## orthorhombic AlGa3IrCa (No. 51)
DFT-r2SCAN results
unit cell volume: 220.3 Å³
number of formula units Z: 2
volume per atom: 18.36 Å³

## orthorhombic TiHf2C3 (No. 71)
PET-OMAD-S (machine-learned potential) results
unit cell volume (12 atoms): 138.2 Å³

## monoclinic U2Tl3RbTe6 (No. 12)
r2SCAN+rVV10 results
unit cell volume (24 atoms): 889.7 Å³

## B1 NaCl
PBE+D3(BJ) results
unit cell volume (8 atoms): 176.5 Å³
volume per atom: 22.06 Å³

## rhombohedral ReW3Sc (No. 160)
DFT-r2SCAN results
unit cell volume (hexagonal axes, Z = 3): 243.2 Å³
volume per atom: 16.21 Å³

## ScTaO3S (P-1)
r2SCAN+rVV10 results
unit cell volume (Z = 8): 674.4 Å³

## monoclinic V2TiCr2O10 (No. 7)
r2SCAN+U results
unit cell volume: 300.3 Å³
number of atoms in the cell: 30
volume per atom: 10.01 Å³

## orthorhombic InMgBr3 (No. 62)
DFT-PBE results
unit cell volume: 622.2 Å³
number of atoms in the cell: 20

## orthorhombic AuAgK2S2 (No. 38)
DFT-r2SCAN results
unit cell volume: 305.2 Å³
number of formula units Z: 2
volume per atom: 25.43 Å³

## monoclinic PbSn2Ta9 (No. 12)
DFT-PBEsol results
unit cell volume (Z = 2): 440.3 Å³

## Si2CN4 (Aea2)
r2SCAN+D4 results
unit cell volume: 366.2 Å³
number of formula units Z: 4

## hexagonal BiSrLi (No. 194)
DFT-HSE06 results
unit cell volume: 176.6 Å³
number of atoms in the cell: 6

## triclinic AuLu3O6 (No. 2)
N12 results
unit cell volume (10 atoms): 127.6 Å³

## rhombohedral Al4GaPAs4 (No. 160)
MACE-MPA-0 (machine-learned potential) results
unit cell volume (hexagonal axes): 685.3 Å³
number of formula units Z: 3

## cubic Ti3Ge (No. 223)
DFT-r2SCAN results
unit cell volume (Z = 2): 127.8 Å³

## monoclinic BiAsO4 (No. 15)
DFT-r2SCAN results
unit cell volume (Z = 4): 331.7 Å³
volume per atom: 13.82 Å³

## chalcopyrite ZnSiP2
DFT-HSE06 results
unit cell volume (Z = 4): 305.4 Å³
volume per atom: 19.09 Å³

## Mn6Te5S (R32)
MS1 results
remark: not the ground state; doubtful: it relaxed to a cell whose proportions differ from the given one's by over 8%
unit cell volume (hexagonal axes, Z = 3): 849.2 Å³

## tetragonal CuAu2 (No. 139)
EAM (force field) results
unit cell volume (6 atoms): 89.36 Å³

## Ta2CrOs (P4/mmm)
HISS results
unit cell volume (Z = 1): 60.45 Å³

## Ba2HfZrN4 (P4mm)
MACE-MPA-0 (machine-learned potential) results
unit cell volume: 148.5 Å³
number of formula units Z: 1

## rhombohedral Hf3Ge3N8 (No. 146)
PET-OMat-S (machine-learned potential) results
unit cell volume (hexagonal axes): 573.1 Å³
number of atoms in the cell: 42

## Li2La (Fd-3m)
DFT-PBEsol results
unit cell volume: 606.7 Å³
number of formula units Z: 8

## monoclinic Al3Ga2P5 (No. 8)
DFT-HSE06 results
unit cell volume: 408.2 Å³
number of formula units Z: 2

## orthorhombic Y3C5 (No. 65)
DFT-r2SCAN results
unit cell volume (Z = 2): 216.2 Å³

## tetragonal BiCa2Ba2Te2Br (No. 139)
SCAN+rVV10 results
unit cell volume (Z = 2): 609.5 Å³

## monoclinic CuTi (No. 12)
EAM (force field) results
remark: doubtful: it relaxed to a cell whose proportions differ from the given one's by over 8%
unit cell volume (Z = 10): 305.4 Å³

## trigonal ZnLiCsTe2 (No. 156)
DFT-PBEsol results
unit cell volume (5 atoms): 157.0 Å³
volume per atom: 31.41 Å³

## tetragonal ZrLi4S4 (No. 121)
DFT-PBEsol results
unit cell volume: 386.2 Å³
number of atoms in the cell: 18

## monoclinic Au2Cu4O7 (No. 5)
r2SCANh results
unit cell volume (Z = 4): 636.5 Å³
volume per atom: 12.24 Å³

## WVMoCr (P4mm)
DFT-PBEsol results
unit cell volume: 55.16 Å³
number of formula units Z: 1

## CsTl2NbTe3Se (Cm)
DFT-HSE06 results
unit cell volume (16 atoms): 634.8 Å³